cubic BiAgPtPd (No. 216) by r²SCAN => calculated E_g (with SOC) 0.00 eV
AgIn0.5Sc0.5O2 (R-3m), random alloy by HSE06 => calculated E_g (with SOC) 2.59 eV, smallest direct gap among the calculated k-points 4.56 eV, calculated bowing constant of the band gap 0.19 eV
orthorhombic PtFeLa2Si4 (No. 38) by r²SCAN => calculated E_g (with SOC) 0.00 eV
Al1.5In0.5O3 (No. 167), substitutionally disordered alloy by HSE06 => calculated E_g (with SOC) 5.29 eV
Li8TaNb7O24 (R3) by HSE06 => calculated E_g (with SOC) 4.99 eV
tetragonal Zn4Cu5Ta (No. 123) by r²SCAN => calculated E_g (with SOC) 0.00 eV
tetragonal NpPtK2O6 (No. 139) by r²SCAN => calculated E_g (with SOC) 0.00 eV
orthorhombic PtLaSi2 (No. 63) by r²SCAN => calculated E_g (with SOC) 0.00 eV
Bi15Po2O16Cl15 (P4mm) by HSE06+D3 => calculated E_g (with SOC) 1.23 eV, ρ 8.15 g cm⁻³, ΔE vs. competing phases 37 meV per atom
HfSe0.222S1.778 (No. 164), substitutionally disordered alloy by HSE06 => calculated E_g (with SOC) 1.72 eV, smallest direct gap among the calculated k-points 2.71 eV, calculated bowing constant of the band gap 0.41 eV
Ba5Si2Te (I4/mcm) by r²SCAN => calculated E_g (with SOC) 0.00 eV
Si0.071Sn0.929O2 (No. 136), substitutionally disordered alloy by HSE06 => calculated E_g (with SOC) 2.86 eV, calculated bowing constant of the band gap 5.12 eV